According to DFT (r2SCAN), tetragonal LaIrSbO in P4/nmm has a C11 of 193 GPa, a C12 of 80.2 GPa, a C13 of 68.8 GPa, a C33 of 93.4 GPa, a C44 of 49.0 GPa and a C66 of 78.7 GPa.
At the r2SCAN+SOC level, holes in CaSbAsO6 in P-31c (remark: The holes are so heavy that they may hop rather than move in bands, which the calculation assumes) shows a thermoelectric power at 300 K and a carrier density of 1e+18 cm⁻³ of 762 μV/K, a thermoelectric power at 300 K and a carrier density of 1e+19 cm⁻³ of 564 μV/K, a thermoelectric power at 300 K and a carrier density of 1e+20 cm⁻³ of 366 μV/K and a thermoelectric power at 300 K and a carrier density of 1e+21 cm⁻³ of 180 μV/K.